{"compound": "C10H8CoN2S2", "space_group": "C2/c, monoclinic", "method": "HSE06", "theoretical min. direct gap [eV]": 3.23}
{"compound": "(10-10)-oriented Sc4C surface", "space_group": "P-3m1, trigonal", "system": "terminated by 2 Sc, with C beneath", "method": "r2SCAN", "workfunction [eV]": 3.2}
{"compound": "RbK3Ru2O8", "space_group": "P-3m1", "method": "r2SCAN", "in-plane (ab) electron effective mass [m0]": 5.2, "effective electron mass in the c direction [m0]": 11}
{"compound": "Ti3WC4", "space_group": "R-3m, rhombohedral", "method": "r2SCAN", "phonon-limited in-plane resistivity ρab at 300 K [μΩ-cm]": 38.78, "phonon-induced electrical resistivity in the c direction at 300 K [μΩ-cm]": 32.00, "λ": 0.943, "conduction-electron mean free path at 300 K [nm]": 6.065}
{"compound": "CaMgTa4O10", "space_group": "Amm2, orthorhombic", "method": "vdW-DF-cx", "theoretical min. direct gap [eV]": 0.879}
{"compound": "Ti2MnSi3", "space_group": "P63/mmc, hexagonal", "method": "r2SCAN", "log-log slope of magnetic moment versus volume": 5.94, "modulus of hydrostatic compression [GPa]": 166}
{"compound": "CaNiGe3", "space_group": "Cmmm, orthorhombic", "method": "r2SCAN", "reflectivity (450 nm) [%]": 48, "reflectivity (550 nm) [%]": 46, "reflectivity (633 nm) [%]": 46, "reflectivity (650 nm) [%]": 47}
{"compound": "AgZn4Al5", "space_group": "C2/m, monoclinic", "method": "r2SCAN", "hyperbolic bandwidth [eV]": 0.00, "average interband dielectric loss factor ε″ over the 800–2500 nm band": 35}
{"compound": "Hf2RuPdSb2", "space_group": "I-42d, tetragonal", "system": "holes", "method": "r2SCAN + spin-orbit coupling", "remark": "The undoped crystal's own electrons and holes change the coefficient by 10 μV/K or more up to 10¹⁸ per cm³ at 900 K, and the second set's often at heavier doping and lower temperature too. Those values hang on the gap, and on giving electrons and holes the same relaxation time. HSE06 gives these bands a gap of 1.12 eV", "thermopower at 900 K for a doping level of 1e+18 cm⁻³ [μV K⁻¹]": 404, "thermopower at 900 K for a doping level of 1e+19 cm⁻³ [μV K⁻¹]": 534, "thermopower at 900 K for a doping level of 1e+20 cm⁻³ [μV K⁻¹]": 347, "thermopower at 900 K for a doping level of 1e+21 cm⁻³ [μV K⁻¹]": 172}
{"compound": "Zr3C", "space_group": "Immm, orthorhombic", "method": "r2SCAN", "formation energy [eV atom⁻¹]": -0.5}
{"compound": "CuAu-ordered CuAlSe2", "method": "r2SCAN", "theoretical density [g/cm³]": 4.785, "average nearest-neighbor distance [Å]": 2.409, "a-axis length [Å]": 3.912, "c-axis length [Å]": 5.635, "mean bond length between the Al site and its 4 nearest neighbours [Å]": 2.414, "experiment": "CuAlSe2 (chalcopyrite, I-42d): density 4.7 g/cm³"}
{"compound": "CsHgCdF6", "space_group": "C2/m, monoclinic", "method": "r2SCAN", "conduction-band density-of-states effective mass [m0]": 13, "effective density of states at the conduction band edge at 300 K [cm^-3]": 1.2e+21, "energy distance to the next-lowest conduction band with the same spin orientation [eV]": 0.00, "effective hole mass [m0]": 6.2, "hole DOS mass mdh [m0]": 6.1, "NV (300 K) [cm^-3]": 3.7e+20}